{"compound": "Zr2TiNi4Sb4", "space_group": "Pm", "method": "r2SCAN", "unit-cell volume [Å³]": 201.0, "number of atoms in the cell": 11}
{"compound": "NaAg2AuS2", "space_group": "C2/m", "method": "BLYP", "unit-cell volume (12 atoms) [Å³]": 337.4}
{"compound": "CaHfN2", "space_group": "R-3m", "method": "PBEsol", "unit-cell volume (hexagonal axes) [Å³]": 152.7, "number of formula units Z": 3, "volume per atom [Å³]": 12.73}
{"compound": "SiTeS", "space_group": "C2", "method": "r2SCAN+D3(BJ)", "unit-cell volume (12 atoms) [Å³]": 364.8}
{"compound": "Ba2SrCaS4", "space_group": "P2/m", "method": "PBEsol", "unit-cell volume [Å³]": 223.8, "number of atoms in the cell": 8}
{"compound": "PbSn2HgS4", "space_group": "Cmmm", "method": "PBEsol", "unit-cell volume (Z = 2) [Å³]": 372.1}
{"compound": "Cr3Si-type triniobium aluminide", "method": "LAK", "unit-cell volume [Å³]": 144.8, "number of atoms in the cell": 8}
{"compound": "copper vanadium selenide", "space_group": "Pmn21", "method": "r2SCAN", "unit-cell volume (16 atoms) [Å³]": 333.1, "volume per atom [Å³]": 20.82}